Simulation summary

IrNi3Se8 (space group P-3m1), sheet, 1 layer by PBEsol+DMFT => electronic heat capacity coefficient γ 19.63 mJ/(mol K²)
Ta3Te (space group Pm-3n) by PET-OMAD-S (machine-learned potential) => lowest optical phonon at the zone centre (negative if imaginary) 93.03 cm⁻¹, mean linear thermal expansion coefficient at 300 K 8.588 10⁻⁶/K, mean Grüneisen parameter at 300 K 2.157, heat capacity at constant pressure at 300 K 97.80 J/(mol K), entropy at 298.15 K 152.08 J/(mol K)
GdScSi (space group I4/mmm) by r²SCAN => isochoric heat capacity (50 K) 21.3 J/(mol K), isochoric heat capacity (100 K) 46.2 J/(mol K), isochoric heat capacity (200 K) 65.1 J/(mol K), isochoric heat capacity (298 K) 70.2 J/(mol K), isochoric heat capacity (600 K) 73.5 J/(mol K), isochoric heat capacity (1000 K) 74.4 J/(mol K)
cubic AuCu2Pt (space group Fm-3m, cubic) by r²SCAN => energy above hull 28 meV/atom, cohesive energy 4.33 eV/atom, states at Fermi level 0.31 per eV per atom, unenhanced Sommerfeld coefficient 2.96 mJ/(mol K²), density 15.54 g/cm³, formation energy with spin-orbit coupling -0.103 eV/atom